{"compound": "triclinic SnZn2SiAs3P", "space_group": "P1", "method": "r2SCAN", "volume of the conventional unit cell (8 atoms) [Å³]": 181.1}
{"compound": "trigonal ScY2La3O9", "space_group": "P3m1", "method": "HSE06", "unit-cell volume [Å³]": 217.1, "number of formula units Z": 1}